Computed values

crystal & space group & theory & remark & result \\
\hline
PuF4 & Fmm2 & r2SCAN meta-GGA & - & magnetic moment 4.0 μB per formula unit \\
Ni₃Pd₃Pt & R3̄ & r2SCAN meta-GGA & - & net moment 3.96 μB/formula unit \\
Mn₃Ni₂₄Ge₅ & Pm3̄m & r2SCAN meta-GGA & - & total spin moment per formula unit 20.19 μB \\
GaTiSbO₆ & Imm2 & r²SCAN+rVV10 & - & magnetic moment 0.00 μB per formula unit \\
lithium zinc phosphide (LiZnP) & P4/nmm & r2SCAN meta-GGA & - & total spin moment 0.00 μB/formula unit \\
MnIr4CuGe2 & P4/mmm & GAM & not the ground state; doubtful & magnetic moment per formula unit 0.00 μB \\
Sc2Se3 & Fddd & r²SCAN+rVV10 & - & magnetic moment 0.00 μB per formula unit \\
CuNiV2O7 & Cc & AM05 & doubtful: the run may have ended in a false, metastable or unconverged electronic or spin state; another spin order may be lower & net moment 1.97 μB/formula unit \\
SrCuScSe3 & Cmcm & r²SCAN+rVV10 & - & total magnetic moment 0.00 μB per formula unit \\
Mg2Ge3O8 & C2/m & r²SCAN+rVV10 & - & net magnetic moment 0.00 μB/formula unit \\
Fe7C3 & Pnma & AM05 & - & net moment per formula unit 10.91 μB \\
VCrRu₂ & P4/mmm & r2SCAN meta-GGA & another spin order may be lower & magnetic moment 2.99 μB/formula unit \\
Ba₄(Se₂)(HF₂)₂F₄ & P1̄ & r²SCAN+rVV10 & - & net magnetic moment 0.00 μB per formula unit \\
MgGa₂SnAs₄ & I4̄ & r²SCAN+rVV10 & - & net magnetic moment 0.00 μB per formula unit \\
Lu12Ni5Ga2 & Imm2 & r2SCAN meta-GGA & - & total spin moment 1.19 μB per formula unit \\
Sc₃V₂F₁₅ & Pmm2 & r²SCAN+U & - & net magnetic moment 0.00 μB per formula unit \\
Re₃Fe & P6₃/mmc & DFT (PBEsol) & doubtful & net magnetic moment 0.46 μB per formula unit \\
LiSrYMg₃N₄ & C2/m & r2SCAN meta-GGA & - & magnetic moment 0.00 μB per formula unit \\
Ti2TaTl & P4/mmm & r2SCAN meta-GGA & - & net magnetic moment 0.00 μB/formula unit \\
LiBiS₂ & R3̄m & r²SCAN+rVV10 & - & magnetic moment 0.00 μB/formula unit \\
YFeSiO₅ & C2/c & r2SCAN meta-GGA & - & magnetic moment 0.00 μB per formula unit \\
Be₃Mn & Pm3̄m & DFT-LDA & - & total spin moment 0.72 μB per formula unit \\
Fe₃PdNi₆ & P2₁/m & DFT (PBEsol) & another spin order may be lower & magnetic moment per formula unit 12.25 μB \\
CrThS3 & Pnma & r2SCAN meta-GGA & - & total magnetic moment per formula unit 0.00 μB \\